At the r²SCAN + SOC level, YZr₂Co₉ intermetallic (R3m) shows a magnetocrystalline anisotropy K of 1.64 MJ/m³, a magnetocrystalline anisotropy energy of 0.19 meV per magnetic atom, a magnetic anisotropy field HK of 5.1 T, a magnetic hardness parameter κ of 1.79, a theoretical (BH)_max of 127 kJ/m³ and a magnetization due to electron spin of 0.80 T.
According to r²SCAN+rVV10, Pt₃Si(101̄) (C2/m)/RbLaO₂(101̄4) (R3̄m) has a shortest interatomic distance across the interface of 1.65 Å and an interfacial dipole of 3.25 eV.
At the r²SCAN level, YZr₃Ir₂ intermetallic (Pmc2₁) shows a plasma energy ħω_p of 2.61 eV, an rms electron group velocity at EF of 2.56 ×10⁵ m/s, a ρλ of 20.4 ×10⁻¹⁶ Ω m², a lowest Drude plasma frequency of 2.35 eV, a plasma frequency along the direction where it is highest of 3.01 eV and a resistivity–mean free path product along the best axis of 14.8 ×10⁻¹⁶ Ω m².
According to r²SCAN+rVV10, the rubidium scandium telluride RbSc₅Te₈ (C2/m) (T = 300 K) has a size of cubic forces relative to harmonic forces in per cent for classical thermal motion of 20, a percent of heat-carrying phonon scattering due to four-phonon processes of 19 and a percentage contribution of tunneling to thermal conductivity of 13.
At the r²SCAN level, monoclinic yttrium oxytungstate shows a cohesive energy Ec including the spin-orbit interaction of 6.96 eV/atom.
According to r²SCAN, CuBi₂CaBa₂F₁₄ (C2/c) has an a-axis hole mass mh,a of 49 mₑ.
According to r²SCAN+rVV10, Fm-3m Co2FeGa(111) on P63/mmc NiSb(0001) has a shortest interatomic distance across the interface of 2.41 Å and an interfacial contact potential of -0.43 eV.
According to r²SCAN, the praseodymium gallium oxide Pr₃Ga₅O₁₂ (Ia3̄d) has a mean atomic volume of 12 Å^3/atom.
According to r²SCAN with HSE06 band edges, the O self-interstitial (Oᵢ) in α-zinc metaphosphate (under the most favorable growth conditions for the defect) (remark: further charges may be stable) has an E_f(q = +2, EF = E_VBM) of 1.65 eV, an E_f(q = +1, EF = E_VBM) of 1.90 eV, an E_f(q = 0, EF = E_VBM) of 3.84 eV, an E_f(q = -1, EF = E_VBM) of 7.12 eV and an E_f(q = -2, EF = E_VBM) of 10.37 eV.
At the HSE level, Ge₄Sb₂S₇ (R3̄m) (uniaxially strained by -3% along [11̄00]) shows a calculated band-gap energy of 0.4 eV.
At the r²SCAN level, GeNb₃O₆ (P6₃/mcm) shows a first-neighbor distance r(Nb–O) of 2.08 Å and a first-neighbor distance r(Ge–O) of 2.39 Å.
At the r²SCAN+rVV10 level, C₆H₁₂Li₂O₁₂S₂ (P1̄) shows a ΔE(VB1–VB2) of 1.02 eV.
According to r²SCAN + SOC, hole transport in α-quartz-type gallium arsenate (remark: The holes are so heavy that they may hop rather than move in bands, which the calculation assumes) has a Seebeck coefficient at 900 K and a carrier concentration of 1e+18 cm⁻³ of 898 μV K⁻¹, a Seebeck coefficient at 900 K and a carrier concentration of 1e+19 cm⁻³ of 700 μV K⁻¹, a Seebeck coefficient at 900 K and a carrier concentration of 1e+20 cm⁻³ of 502 μV K⁻¹ and a Seebeck coefficient at 900 K and a carrier concentration of 1e+21 cm⁻³ of 302 μV K⁻¹.
At the r²SCAN level, AgCuSe (copper silver selenide) (Cm) shows a DOS effective mass md* of the conduction band of 0.41 mₑ, an effective conduction band density of states (300 K) of 6.6e+18 cm^-3, an energy difference between the first and second conduction bands of 0.53 eV, a valence-band hole effective mass of 0.80 mₑ, a valence band DOS mass of 1.8 mₑ and a Nv at 300 K of 6.3e+19 cm^-3.
According to r²SCAN, Ba₂AuZn₃Al₄ intermetallic (P4̄m2) has a wavelength of the reflectance dip of 450 nm and a R_min at the reflectivity dip of 52 %.
At the r²SCAN + SOC level, electrons in CdAsP (I212121) (remark: The undoped crystal's own electrons and holes change the coefficient by 10 μV/K or more up to 10¹⁸ per cm³ at 900 K, and the second set's often at heavier doping and lower temperature too. Those values hang on the gap, and on giving electrons and holes the same relaxation time. r2SCAN usually makes a gap too narrow. HSE06 gives these bands a gap of 1.16 eV) shows a Seebeck coefficient at 600 K and a carrier concentration of 1e+18 cm⁻³ of -483 μV K⁻¹, a Seebeck coefficient at 600 K and a carrier concentration of 1e+19 cm⁻³ of -290 μV K⁻¹ and a Seebeck coefficient at 600 K and a carrier concentration of 1e+20 cm⁻³ of -128 μV K⁻¹.
According to HSE, CdHgZn2Se4 (P3m1) has a calculated smallest direct gap of 1.060 eV.
At the r²SCAN level, the 121Sb Mössbauer spectrum of HfTiSb (Pnma) shows a δ(Sb) relative to InSb of 2.59 mm/s, a nuclear quadrupole coupling constant of antimony of -2.90 mm/s, a main component Vzz of the EFG tensor at Sb of 6.60 ×10²¹ V/m² and a η of the EFG at Sb of 0.18.
According to r²SCAN+rVV10, WRuO₄N (P4₂/ncm) has a ΔEf of -1.6 eV/atom.
According to HSE, Cr₄OF₁₁ (P1) has a magnitude of the largest Cr magnetic moment within atomic spheres of 2.43 μ_B and a magnitude of the largest O magnetic moment within atomic spheres of 0.50 μ_B.
According to r²SCAN+rVV10, Cd₂P₂Se₆ (cadmium phosphorus triselenide) (R3̄) has an average Bader volume per Cd atom of 17.9 Å^3, an average Bader volume per P atom of 15.0 Å^3 and an average Bader volume per Se atom of 30.4 Å^3.
According to r²SCAN+rVV10, the rubidium barium uranium sulfide RbBaUS₄ (I4mm) has a ΔEf of -1.9 eV/atom.
At the MS-PBEl level, MnNi₃Ga₂ intermetallic (P3̄m1) (biaxially strained by +1.5% in the (0001) plane) shows a D(E) averaged from about 0.2 eV below to about 0.2 eV above EF of 0.592 states/eV per atom, a spin polarization ratio near the Fermi energy of -26.02 % and a highest spin magnetic moment among all atomic sites of 3.748 μ_B.
At the r²SCAN level, the strontium copper gallium germanide Sr₂Cu₄Ga₃Ge (P4̄m2) shows a lightness (L*) of 86, an a* (CIELAB colour) of 1, a b* coordinate in CIELAB colour space of 8 and a C* of 8.